Computed values

crystal & space group & system & method & remark & result \\
\hline
tetragonal CaAg4Zn2 & I4/mmm, No. 139 & - & HSE06 & - & min. optical phonon freq. at Γ (imag. as negative) 50.91 cm^-1 \\
cubic CaAlNi4 & F-43m, No. 216 & on the lattice of CaMgNi4 & r2SCAN & - & min. optical phonon freq. at Γ (imag. as negative) 124.0 cm^-1 \\
orthorhombic W2RuPt & Pmmm, No. 47 & - & MACE-MPA-0 (machine-learned potential) & - & min. optical phonon freq. at Γ (imag. as negative) 86.59 cm^-1 \\
monoclinic YLu2F3Br6 & C2/m, No. 12 & -0.5% uniaxial strain along [001] & HSE06+D3(BJ) & - & min. optical phonon freq. at Γ (imag. as negative) 41.06 cm^-1 \\
orthorhombic AgCd2GaS4 & Pmn2_1, No. 31 & - & MACE-MPA-0 (machine-learned potential) & - & min. optical phonon freq. at Γ (imag. as negative) 39.47 cm^-1 \\
rhombohedral Hf2WAl3 & R-3m, No. 166 & -1.5% uniaxial strain along [0001] & PBEsol & - & min. optical phonon freq. at Γ (imag. as negative) 96.66 cm^-1 \\
Sc3Bi2Se & Immm & - & HSEsol & - & min. optical phonon freq. at Γ (imag. as negative) 50.61 cm^-1 \\
orthorhombic AuF2 & Cmce, No. 64 & +2% uniaxial strain along [001], other dimensions held & rVV10 & - & min. optical phonon freq. at Γ (imag. as negative) 46.97 cm^-1 \\
rhombohedral MgCd3Sn2O8 & R-3m, No. 166 & - & PBEsol & - & min. optical phonon freq. at Γ (imag. as negative) 66.75 cm^-1; directionally averaged lattice thermal conductivity κ_L at room temperature 8.222 W/mK; κ_L (⊥ c, 300 K) 7.498 W/mK; c-axis lattice thermal conductivity at room temperature 9.670 W/mK; average lattice thermal conductivity of the isotopically pure crystal at room temperature 8.371 W/mK \\
Al2NP & P3m1 & - & PBEsol & - & min. optical phonon freq. at Γ (imag. as negative) 62.32 cm^-1 \\
orthorhombic LaAg3Si2 & Cmmm, No. 65 & - & PBEsol & - & min. optical phonon freq. at Γ (imag. as negative) 55.11 cm^-1; λ_e-ph 0.627; electron mean free path at room temperature 6.227 nm \\
monoclinic Ge7Sn & Cm, No. 8 & - & GFN1-xTB (tight binding) & - & min. optical phonon freq. at Γ (imag. as negative) 42.70 cm^-1 \\
VS2IBr & P-1 & on the lattice of NbS2IBr & rVV10 & - & min. optical phonon freq. at Γ (imag. as negative) 55.33 cm^-1 \\
tetragonal NiHfN2 & I4_1/amd, No. 141 & - & r2SCAN & not the ground state; doubtful & min. optical phonon freq. at Γ (imag. as negative) 123.0 cm^-1 \\
triclinic AgBi3S6 & P-1, No. 2 & -0.8% uniaxial strain along [010] & r2SCAN & - & min. optical phonon freq. at Γ (imag. as negative) 31.01 cm^-1 \\
rhombohedral Sn3Ge3Si2 & R3m, No. 160 & - & PET-OMAD-S (machine-learned potential) & - & min. optical phonon freq. at Γ (imag. as negative) 19.10 cm^-1 \\
tetragonal Ca2SrHf2O7 & I4/mmm, No. 139 & - & r2SCAN & - & min. optical phonon freq. at Γ (imag. as negative) -108.2 cm^-1; mean electronic dielectric constant ε_∞ 3.909; orientationally averaged refractive index in the long-wavelength limit 1.977; birefringence (n_e − n_o) 0.029 \\
tetragonal Rh5Zn & P4/mmm, No. 123 & - & SevenNet-0 (machine-learned potential) & - & min. optical phonon freq. at Γ (imag. as negative) 59.37 cm^-1 \\
trigonal In2GaTeSe2 & P3m1, No. 156 & +1.6% uniaxial strain along [11-20], other dimensions held & PET-OMAD-S+D3(BJ) (machine-learned potential) & - & min. optical phonon freq. at Γ (imag. as negative) 17.96 cm^-1 \\
orthorhombic CsAuMgTe2 & Cmme, No. 67 & +1.5% biaxial strain in the (010) plane & PBEsol & - & min. optical phonon freq. at Γ (imag. as negative) -26.14 cm^-1 \\
Lu3YO6 & P3m1 & - & r2SCAN & - & min. optical phonon freq. at Γ (imag. as negative) 62.52 cm^-1 \\
orthorhombic Sr4SSe3 & Cmmm, No. 65 & - & PET-OMAD-S (machine-learned potential) & - & min. optical phonon freq. at Γ (imag. as negative) 68.09 cm^-1 \\
orthorhombic TiWCN & Amm2, No. 38 & - & SevenNet-0 (machine-learned potential) & - & min. optical phonon freq. at Γ (imag. as negative) 88.04 cm^-1 \\
Bi2Sb2S3 & R-3m & - & LDA & - & min. optical phonon freq. at Γ (imag. as negative) 38.75 cm^-1 \\
monoclinic Nb2V2Si3 & C2/m, No. 12 & - & MACE-MPA-0 (machine-learned potential) & - & min. optical phonon freq. at Γ (imag. as negative) 88.63 cm^-1 \\
tetragonal Pd4Se & P-42_1c, No. 114 & -3% biaxial strain in the (001) plane & PET-OMat-S (machine-learned potential) & - & min. optical phonon freq. at Γ (imag. as negative) 63.58 cm^-1 \\
tetragonal CoNiAg4 & P4/mmm, No. 123 & on the lattice of CoNiCu4 & MACE-MPA-0 (machine-learned potential) & - & min. optical phonon freq. at Γ (imag. as negative) 109.3 cm^-1 \\
orthorhombic SrZnGa & Imm2, No. 44 & - & PET-OMat-S (machine-learned potential) & - & min. optical phonon freq. at Γ (imag. as negative) 48.75 cm^-1 \\
orthorhombic RbAsH2 & Imm2, No. 44 & - & r2SCAN & - & min. optical phonon freq. at Γ (imag. as negative) 67.34 cm^-1 \\
TiCrMo & Imma & - & PBEsol & - & min. optical phonon freq. at Γ (imag. as negative) 163.9 cm^-1 \\
monoclinic CsAlSe3 & Cc, No. 9 & - & AM05 & - & min. optical phonon freq. at Γ (imag. as negative) 18.48 cm^-1 \\
monoclinic CaPb2WO6 & C2/m, No. 12 & - & PET-OMat-S (machine-learned potential) & - & min. optical phonon freq. at Γ (imag. as negative) 15.82 cm^-1 \\